Within r2SCAN + spin-orbit coupling, triclinic HgC$_{12}$N$_6$H$_8$Br$_2$ (P$\bar{1}$) (remark: The undoped crystal's own electrons and holes change the coefficient by 10 μV/K or more up to 10¹⁸ per cm³ at 900 K, and the second set's often at heavier doping and lower temperature too. Those values hang on the gap, and on giving electrons and holes the same relaxation time. r2SCAN usually makes a gap too narrow. HSE06 gives these bands a gap of 2.51 eV) is found to have a undoped Seebeck coefficient (best conducting, 900 K) of 702 μV/K, a undoped Seebeck coefficient (second, 900 K) of -539 μV/K and a undoped Seebeck coefficient (third, 900 K) of -185 μV/K. orthorhombic B$_4$WY (Pbam) was studied in r2SCAN + spin-orbit coupling (remark: The undoped crystal's own electrons and holes change the coefficient by 10 μV/K or more up to 10¹⁸ per cm³ at 300 K, up to 10¹⁹ at 600 K and up to 10²⁰ at 900 K, and the second set's often at heavier doping and lower temperature too. Those values, of which some even have their sign reversed, hang on the gap, and on giving electrons and holes the same relaxation time. r2SCAN usually makes a gap too narrow. HSE06 gives these bands a gap of 0.44 eV), where its undoped Seebeck coefficient (a, 300 K) equals -255 μV/K, its undoped Seebeck coefficient (a, 600 K) equals -232 μV/K, its undoped Seebeck coefficient (a, 900 K) equals -217 μV/K, its undoped Seebeck coefficient (b, 300 K) equals -528 μV/K, its undoped Seebeck coefficient (b, 600 K) equals -374 μV/K and its undoped Seebeck coefficient (b, 900 K) equals -286 μV/K. Within HSE06 + spin-orbit coupling, monoclinic Ba$_2$O$_2$Sb$_2$Se$_3$ (C2/m) is found to have a undoped Seebeck coefficient (900 K) of -41 μV/K. ZnSc2S4 (Fd-3m) was studied in HSE06 + spin-orbit coupling, where its undoped Seebeck coefficient (900 K) equals -351 μV/K. rhombohedral N$_3$WY (R3c) was studied in r2SCAN + spin-orbit coupling, where its undoped Seebeck coefficient (a, 900 K) equals -376 μV/K and its undoped Seebeck coefficient (c, 900 K) equals -437 μV/K. Within HSE06 + spin-orbit coupling, hexagonal LaPPd (P6$_3$/mmc) is found to have a undoped Seebeck coefficient (a, 300 K) of -7 μV/K, a undoped Seebeck coefficient (a, 900 K) of -1 μV/K, a undoped Seebeck coefficient (c, 300 K) of -4 μV/K, a undoped Seebeck coefficient (c, 600 K) of -19 μV/K and a undoped Seebeck coefficient (c, 900 K) of -48 μV/K. monoclinic O$_{12}$Rh$_2$Se$_4$Sr (P2/m) was studied in r2SCAN + spin-orbit coupling, where its undoped Seebeck coefficient (best conducting, 900 K) equals -192 μV/K, its undoped Seebeck coefficient (second, 900 K) equals -817 μV/K and its undoped Seebeck coefficient (third, 900 K) equals -567 μV/K. Within r2SCAN + spin-orbit coupling, Pt5AlP (P4/mmm) (remark: The undoped crystal's own electrons and holes change the coefficient by 10 μV/K or more up to 10²⁰ per cm³ at 300 K, up to 10²¹ at 600 K and up to 10²¹ at 900 K, and the second set's often at heavier doping and lower temperature too. Those values, of which some even have their sign reversed, hang on the overlap, and on giving electrons and holes the same relaxation time. r2SCAN can close a real gap. HSE06 gives these bands no gap) is found to have a undoped Seebeck coefficient (300 K) of -2 μV/K, a undoped Seebeck coefficient (600 K) of -2 μV/K and a undoped Seebeck coefficient (900 K) of -4 μV/K. ZnGa4As4S (R3m) was studied in r2SCAN + spin-orbit coupling (remark: The undoped crystal's own electrons and holes change the coefficient by 10 μV/K or more up to 10¹⁸ per cm³ at 900 K, and the second set's often at heavier doping and lower temperature too. Those values hang on the gap, and on giving electrons and holes the same relaxation time. r2SCAN usually makes a gap too narrow. HSE06 gives these bands a gap of 1.32 eV), where its undoped Seebeck coefficient (600 K) equals -575 μV/K and its undoped Seebeck coefficient (900 K) equals -417 μV/K. Within HSE06 + spin-orbit coupling, MgCuP (Pnma) is found to have a undoped Seebeck coefficient (300 K) of -32 μV/K, a undoped Seebeck coefficient (600 K) of -33 μV/K and a undoped Seebeck coefficient (900 K) of -30 μV/K. Within HSE06 + spin-orbit coupling, monoclinic ScSrTe$_4$Y (P2/m) is found to have a undoped Seebeck coefficient (600 K) of 66 μV/K and a undoped Seebeck coefficient (900 K) of 6 μV/K. tetragonal Al$_2$SeSi (I$\bar{4}$2d) was studied in HSE06 + spin-orbit coupling, where its undoped Seebeck coefficient (a, 900 K) equals -302 μV/K and its undoped Seebeck coefficient (c, 900 K) equals -259 μV/K. monoclinic PtSe$_4$ (P2$_1$/c) was studied in HSE06 + spin-orbit coupling, where its undoped Seebeck coefficient (300 K) equals -7 μV/K, its undoped Seebeck coefficient (600 K) equals -14 μV/K and its undoped Seebeck coefficient (900 K) equals -13 μV/K. Within r2SCAN + spin-orbit coupling, CuGaOS (P21/c) (remark: The undoped crystal's own electrons and holes change the coefficient by 10 μV/K or more up to 10¹⁹ per cm³ at 600 K and up to 10²⁰ at 900 K, and the second set's often at heavier doping and lower temperature too. Those values, of which some even have their sign reversed, hang on the gap, and on giving electrons and holes the same relaxation time. r2SCAN usually makes a gap too narrow. HSE06 gives these bands a gap of 1.33 eV) is found to have a undoped Seebeck coefficient (300 K) of -550 μV/K, a undoped Seebeck coefficient (600 K) of -260 μV/K and a undoped Seebeck coefficient (900 K) of -175 μV/K. Within HSE06 + spin-orbit coupling, antiperovskite BrORb$_3$ is found to have a undoped Seebeck coefficient (900 K) of -473 μV/K. Within r2SCAN + spin-orbit coupling, monoclinic In$_2$SiTe$_6$ (C2/c) (remark: The undoped crystal's own electrons and holes change the coefficient by 10 μV/K or more up to 10¹⁹ per cm³ at 900 K, and the second set's often at heavier doping and lower temperature too. Those values, of which some even have their sign reversed, hang on the gap, and on giving electrons and holes the same relaxation time. r2SCAN usually makes a gap too narrow. HSE06 gives these bands a gap of 1.22 eV) is found to have a undoped Seebeck coefficient (best conducting, 600 K) of -659 μV/K, a undoped Seebeck coefficient (best conducting, 900 K) of -448 μV/K, a undoped Seebeck coefficient (second, 600 K) of 43 μV/K, a undoped Seebeck coefficient (second, 900 K) of 104 μV/K, a undoped Seebeck coefficient (third, 600 K) of 242 μV/K and a undoped Seebeck coefficient (third, 900 K) of 168 μV/K. tetragonal ordered Hg$_{0.5}$Cd$_{0.5}$S (P$\bar{4}$m2) was studied in HSE06 + spin-orbit coupling, where its undoped Seebeck coefficient (a, 900 K) equals -437 μV/K and its undoped Seebeck coefficient (c, 900 K) equals -441 μV/K. tetragonal As$_4$CdGe$_2$Zn (I$\bar{4}$) was studied in HSE06 + spin-orbit coupling, where its undoped Seebeck coefficient (600 K) equals -429 μV/K and its undoped Seebeck coefficient (900 K) equals -278 μV/K. Within r2SCAN + spin-orbit coupling, tetragonal Ag$_2$BeS$_4$Sn (I$\bar{4}$2m) (remark: The undoped crystal's own electrons and holes change the coefficient by 10 μV/K or more up to 10¹⁹ per cm³ at 900 K, and the second set's often at heavier doping and lower temperature too. Those values, of which some even have their sign reversed, hang on the gap, and on giving electrons and holes the same relaxation time. r2SCAN usually makes a gap too narrow. HSE06 gives these bands a gap of 1.45 eV) is found to have a undoped Seebeck coefficient (600 K) of -429 μV/K and a undoped Seebeck coefficient (900 K) of -306 μV/K. Within r2SCAN + spin-orbit coupling, rhombohedral SSb$_2$Se$_2$ (R3m) (remark: The undoped crystal's own electrons and holes change the coefficient by 10 μV/K or more up to 10¹⁸ per cm³ at 600 K and up to 10¹⁹ at 900 K, and the second set's often at heavier doping and lower temperature too. Those values hang on the gap, and on giving electrons and holes the same relaxation time. r2SCAN usually makes a gap too narrow. HSE06 gives these bands a gap of 0.55 eV) is found to have a undoped Seebeck coefficient (a, 600 K) of -95 μV/K, a undoped Seebeck coefficient (a, 900 K) of -61 μV/K, a undoped Seebeck coefficient (c, 600 K) of 387 μV/K and a undoped Seebeck coefficient (c, 900 K) of 347 μV/K. Within r2SCAN + spin-orbit coupling, orthorhombic Ir$_2$NbSb$_2$Sc (Pmn2$_1$) (remark: The undoped crystal's own electrons and holes change the coefficient by 10 μV/K or more up to 10¹⁸ per cm³ at 600 K and up to 10¹⁹ at 900 K, and the second set's often at heavier doping and lower temperature too. Those values, of which some even have their sign reversed, hang on the gap, and on giving electrons and holes the same relaxation time. HSE06 gives these bands a gap of 0.94 eV) is found to have a undoped Seebeck coefficient (c, 300 K) of -304 μV/K, a undoped Seebeck coefficient (c, 600 K) of -228 μV/K and a undoped Seebeck coefficient (c, 900 K) of -202 μV/K. Within r2SCAN + spin-orbit coupling, monoclinic Cu$_2$SSe$_3$SnZn (Cm) (remark: The undoped crystal's own electrons and holes change the coefficient by 10 μV/K or more up to 10¹⁹ per cm³ at 300 K, up to 10²⁰ at 600 K and up to 10²⁰ at 900 K, and the second set's often at heavier doping and lower temperature too. Those values, of which some even have their sign reversed, hang on the gap, and on giving electrons and holes the same relaxation time. r2SCAN usually makes a gap too narrow. HSE06 gives these bands a gap of 0.68 eV) is found to have a undoped Seebeck coefficient (best conducting, 300 K) of -42 μV/K, a undoped Seebeck coefficient (best conducting, 600 K) of -38 μV/K, a undoped Seebeck coefficient (best conducting, 900 K) of -44 μV/K, a undoped Seebeck coefficient (second, 300 K) of -109 μV/K, a undoped Seebeck coefficient (second, 600 K) of -87 μV/K and a undoped Seebeck coefficient (second, 900 K) of -89 μV/K. Within HSE06 + spin-orbit coupling, chalcopyrite As$_2$GeZn is found to have a undoped Seebeck coefficient (a, 600 K) of -555 μV/K, a undoped Seebeck coefficient (a, 900 K) of -352 μV/K, a undoped Seebeck coefficient (c, 600 K) of -543 μV/K and a undoped Seebeck coefficient (c, 900 K) of -342 μV/K. tetragonal CaLa$_2$Te$_4$ (I$\bar{4}$2d) was studied in HSE06 + spin-orbit coupling, where its undoped Seebeck coefficient (a, 900 K) equals 283 μV/K and its undoped Seebeck coefficient (c, 900 K) equals -566 μV/K. monoclinic Se$_2$Y (P2$_1$/c) was studied in HSE06 + spin-orbit coupling, where its undoped Seebeck coefficient (best conducting, 300 K) equals 730 μV/K, its undoped Seebeck coefficient (best conducting, 600 K) equals 433 μV/K, its undoped Seebeck coefficient (best conducting, 900 K) equals 333 μV/K, its undoped Seebeck coefficient (second, 300 K) equals 387 μV/K, its undoped Seebeck coefficient (second, 600 K) equals 229 μV/K and its undoped Seebeck coefficient (second, 900 K) equals 174 μV/K. Within r2SCAN + spin-orbit coupling, orthorhombic AuBaLaS$_2$Se (Cmcm) is found to have a undoped Seebeck coefficient (a, 900 K) of -414 μV/K and a undoped Seebeck coefficient (b, 900 K) of -785 μV/K. cubic BrMoS (F$\bar{4}$3m) was studied in HSE06 + spin-orbit coupling, where its undoped Seebeck coefficient (900 K) equals -958 μV/K. beta-InSe was studied in HSE06 + spin-orbit coupling, where its undoped Seebeck coefficient (a, 600 K) equals -868 μV/K and its undoped Seebeck coefficient (a, 900 K) equals -580 μV/K. Zn3Al2Te6 (R3) was studied in r2SCAN + spin-orbit coupling, where its undoped Seebeck coefficient (900 K) equals -217 μV/K. AgCu2SbS4 (I-42m) was studied in r2SCAN + spin-orbit coupling (remark: The undoped crystal's own electrons and holes change the coefficient by 10 μV/K or more up to 10¹⁹ per cm³ at 300 K, up to 10²⁰ at 600 K and up to 10²⁰ at 900 K, and the second set's often at heavier doping and lower temperature too. Those values, of which some even have their sign reversed, hang on the gap, and on giving electrons and holes the same relaxation time. r2SCAN usually makes a gap too narrow. HSE06 gives these bands a gap of 0.72 eV), where its undoped Seebeck coefficient (a, 300 K) equals -45 μV/K, its undoped Seebeck coefficient (a, 600 K) equals -31 μV/K, its undoped Seebeck coefficient (a, 900 K) equals -5 μV/K, its undoped Seebeck coefficient (c, 300 K) equals -66 μV/K, its undoped Seebeck coefficient (c, 600 K) equals -52 μV/K and its undoped Seebeck coefficient (c, 900 K) equals -8 μV/K. Within r2SCAN + spin-orbit coupling, trigonal Mg$_2$P$_2$Sr (P$\bar{3}$m1) is found to have a undoped Seebeck coefficient (a, 900 K) of -527 μV/K and a undoped Seebeck coefficient (c, 900 K) of 361 μV/K. tetragonal AlCu$_2$InS$_4$ (I$\bar{4}$) was studied in r2SCAN + spin-orbit coupling (remark: The undoped crystal's own electrons and holes change the coefficient by 10 μV/K or more up to 10¹⁸ per cm³ at 900 K, and the second set's often at heavier doping and lower temperature too. Those values hang on the gap, and on giving electrons and holes the same relaxation time. r2SCAN usually makes a gap too narrow. HSE06 gives these bands a gap of 2.06 eV), where its undoped Seebeck coefficient (900 K) equals -494 μV/K.